Computed values

Na2LiRhH6 (P-3m1) by r2SCAN+rVV10 -> cell volume (Z = 1) 112.9 Å³, volume per atom 11.29 Å³
SrLaZn2Si2 (P-3m1) by SG4 -> cell volume (6 atoms) 134.4 Å³